First-principles data

[r2SCAN meta-GGA] ordered Ba₀.₇₅Ca₀.₂₅F₂ (space group #139): mean longitudinal polar phonon = 45 meV
[r²SCAN+rVV10 and r²SCAN] silver aluminum ditelluride (space group #122): mean longitudinal polar phonon = 30 meV